DFT results

[AM05] Hf2MoAu (P4/mmm): cell volume per atom = 18.1 Å^3/atom
[r2SCAN with independent particles and HSE06's gap, where absorption reaches 1 per μm] wurtzite ZnS (P63mc), on the r2SCAN structure: computed Eg^opt = 3.49 eV; vs experimental value: band gap 3.91 eV (2H, 2 K, gap at Gamma)
[r2SCAN+D3(BJ)] LiAgSiSSe2 (P21) (remark: doubtful: it includes the strain energy of another functional's geometry): ΔEf = -0.72 eV/atom
[r²SCAN] EuAuHg2 (Cmcm), (041)-oriented surface: specific surface energy = 0.57 J/m^2
[r2SCAN+rVV10] In0.47Zn0.3Zr0.23Ox glass (remark: a learned potential made the glass): constant-volume specific heat (harmonic approximation, 100 K) = 0.187 J/g·K, constant-volume specific heat (harmonic approximation, 150 K) = 0.272 J/g·K, constant-volume specific heat (harmonic approximation, 200 K) = 0.336 J/g·K, constant-volume specific heat (harmonic approximation, 250 K) = 0.382 J/g·K, constant-volume specific heat (harmonic approximation, 300 K) = 0.414 J/g·K, constant-volume specific heat (harmonic approximation, 400 K) = 0.454 J/g·K
[r2SCAN+rVV10] KTl2AsI6 (R3): convex hull distance ΔE_hull = 72 meV per atom, E_coh = 2.38 eV/atom, ρ_calc = 5.10 g/cm^3, ΔEf with SOC = -0.600 eV/atom
[r²SCAN] LuNiGa4 (Cmcm), (010)-oriented surface, outermost layer a half layer of Ga, subsurface Ga: specific surface energy = 1.20 J/m^2
[GGA-PBEsol] MgGeP2 (P-4m2), uniaxially strained by -0.5% along [100]: lowest zone-centre optic mode frequency (negative when imaginary) = 89.25 1/cm
[HSE06] amorphous SrTiO3, electrons trapped by the film itself, mean over sites (remark: this method missed its lab check; a learned potential made the glass): vertical (Franck–Condon) -1 → 0 transition level above the VBM = 2.80 eV, unrelaxed charge transition level, energy below E_CBM, -1 → 0 in the -1 geometry = 2.00 eV, vertical (Franck–Condon) -2 → -1 transition level above the VBM = 3.83 eV, unrelaxed charge transition level, energy below E_CBM, -2 → -1 in the -2 geometry = 0.97 eV
[r2SCAN with HSE06 band edges] double perovskite Sr2DyNbO6, Dy-site Mg (Mg_Dy): FWHM at 300 K of the luminescence from electron capture by a centre of charge 0 = 0.71 eV
[r2SCAN+rVV10 with HSE06 band edges] Li3NbO4(110)/InOF(101) interface: valence band offset of Li3NbO4 with respect to InOF = 1.07 eV, conduction band offset of Li3NbO4 with respect to InOF = 3.41 eV
[PET-OMAD-S (machine-learned potential)] MoSi2-type Au2Al, biaxial ε∥ = +1%, (110) plane (remark: without LO-TO splitting): maximum zone-center phonon frequency (no LO-TO splitting) = 216 1/cm
[r²SCAN] Mg2Pt3Au3 (Pmmm): plasma frequency ωp = 5.18 eV, rms electron group velocity at EF = 7.98 ×10⁵ m/s, ρ0 × λ = 15.6 ×10⁻¹⁶ Ω m², lowest plasma frequency ωp = 5.02 eV, largest principal value of ωp = 5.37 eV, resistivity–mean free path product along the best axis = 14.0 ×10⁻¹⁶ Ω m²
[r²SCAN] Ag2AuPS4 (Fmm2) (remark: signs depend on the cell's orientation): SHG coefficient d32 = 26.9 pm/V, SHG coefficient d31 = -10.9 pm/V, SHG coefficient d33 = -2.70 pm/V
[r²SCAN] KNi2Sb2P2 (Immm), +4.5% shear strain between [010] and [001]: N(E) within ~0.2 eV of EF = 0.399 states/eV per atom, strain-induced change in total energy = 2.856 meV per atom, shear stress component = 0.847 GPa
[r2SCAN+rVV10] CsBi3Se5 (Pnma): ΔEf = -0.68 eV/atom